First-principles data

Task: estimate the r2SCAN result for ScTi2VO6 in R3, rhombohedral (R3 ordered phase, 62% dissimilar pairs).
Answer: net magnetic moment μ 0.31 Bohr magnetons per atom

Task: estimate the mBEEF result for Ba3BeN2Se in P4/mmm, tetragonal.
Answer: cell volume per atom 25.9 A^3/atom

Task: estimate the r2SCAN result for AgAuF4 in Fddd, orthorhombic.
Answer: average electron effective mass 5.60 m_e

Task: estimate the r²SCAN+rVV10 shifted to the HSE06 gap result for C15H17N5S2 in P-1, triclinic.
Answer: n_∞ 1.86, optical permittivity ε_opt 3.45, refractive index n (λ = 589 nm) 1.93, Δn (long-wavelength limit) 0.275, refractive-index anisotropy at 589 nm 0.334 and Abbe number 14

Q: What does r²SCAN with HSE06 band edges give for a hydrogen interstitial in Ag2MgGeO4 in I-4, tetragonal?
A: The (+/0) thermodynamic transition level below the conduction band edge is 0.05 eV.

Q: What does r2SCAN give for ErAl in Pbcm, orthorhombic?
A: The E_form is -0.48 eV atom⁻¹.

Q: What does r2SCAN give for Pd6Au2Sb in C2/m, monoclinic?
A: The calculated energy gap is 0.00 eV.

Q: What does r2SCAN give for the Co2B(112) surface in I4/mcm, tetragonal?
A: The vacuum work function is 4.46 eV.

In experiments on LiI (Fm-3m), the band gap is 5.9 eV.
Q: What does HSE06 give for zinc-blende LiI in F-43m?
A: The calculated energy gap is 5.48 eV.

Q: What does r2SCAN give for YCu5Ga2 in Immm, orthorhombic?
A: The bulk resistivity times mean free path along the axis where the product is largest is 12.5 ×10⁻¹⁶ Ω m².

Task: estimate the r²SCAN+U shifted to the HSE06 gap result for BaHoFe2O5 in Pmma, orthorhombic (remark: 4f levels left out).
Answer: calculated optical absorption onset relative to E_g 0.38 eV, absorption threshold for vertical transitions at α = 10 μm⁻¹ 3.23 eV, direct absorption coefficient at 589 nm 0.14 per μm and η_max of an ideal 0.5 μm thick solar cell (direct transitions only) 8.2 %

Task: estimate the r2SCAN result for YAg(SO4)2 in R-3, rhombohedral.
Answer: average atomic basin volume of silver from Bader analysis 19.6 Å³, average atomic basin volume of yttrium from Bader analysis 12.6 Å³, average atomic basin volume of sulfur from Bader analysis 3.4 Å³ and average atomic basin volume of oxygen from Bader analysis 14.5 Å³

Q: What does r2SCAN give for Ca2HfO4 in Pbam, orthorhombic?
A: The Hf–O nearest-neighbor distance is 2.06 Å and the Ca–O nearest-neighbor distance is 2.35 Å.

Q: What does r²SCAN+U give for K2Fe2NpO6 in Cm, monoclinic?
A: The Fe-projected spin moment magnitude from a calculation with spin-orbit coupling is 3.46 μB and the Np-projected spin moment magnitude from a calculation with spin-orbit coupling is 1.05 μB.

Task: estimate the r²SCAN+rVV10 with HSE06 band edges result for substitutional zirconium on the yttrium site in YBiSe3 in P2_1/m, monoclinic.
Answer: no. of unpaired e⁻ (charge +1) 0.00 and no. of unpaired e⁻ (charge 0) 1

Task: estimate the r²SCAN with HSE06 band edges result for substitutional sulfur on the fluorine site in Rb2PdF6 in Fm-3m, cubic.
Answer: (+/0) thermodynamic transition level above the valence band edge 2.22 eV, (+/0) thermodynamic transition level below the conduction band edge 2.39 eV, (0/-) thermodynamic transition level above the valence band edge 4.15 eV and (0/-) thermodynamic transition level below the conduction band edge 0.46 eV

Task: estimate the HSE06 result for substitutional tantalum on the zirconium site in baddeleyite (ZrO2).
Answer: (+/0) thermodynamic transition level above the valence band edge 4.57 eV and (+/0) thermodynamic transition level below the conduction band edge 0.64 eV

Task: estimate the r²SCAN with HSE06 band edges result for N on O's site in Ca2BiO2(AsO4) in Cmc21 (site 4a at 0 0.18 0.76).
Answer: (0/-) thermodynamic transition level above the valence band edge 1.77 eV and (0/-) thermodynamic transition level below the conduction band edge 2.76 eV

Task: estimate the r²SCAN+rVV10 result for ordered BaTe0.8S0.2 in Immm, orthorhombic.
Answer: E_form -2.15 eV atom⁻¹

Task: estimate the r2SCAN result for RuIr2 in Immm, orthorhombic.
Answer: cell volume per atom 14.0 A^3/atom

Q: What does r2SCAN give for La4Au3Ga in Pmm2?
A: The electronic density of states at the Fermi level N(E_F) is 0.85 per eV per atom.

Task: estimate the r2SCAN result for Ti5Ir6Cu in Immm, orthorhombic.
Answer: DOS(E_F) (with SOC) 0.57 per eV per atom and atomization energy per atom with SOC 6.29 eV atom⁻¹

Q: What does MACE-MPA-0 (machine-learned potential) give for the β-BiFeO3(100) surface (film 8.3 angstroms in thickness) (remark: not the ground state)?
A: The specific surface energy is 0.66 J/m^2.

Task: estimate the r²SCAN+U result for Ce2SiO4Se in Pbcm, orthorhombic.
Answer: hole effective mass along b 8.2 m_e